Calculated properties

Al<sub>4</sub>NiYGe<sub>2</sub> [R-3m, No. 166] by DFT-r2SCAN → electronic density of states at the Fermi level N(E<sub>F</sub>) 0.15 per eV per atom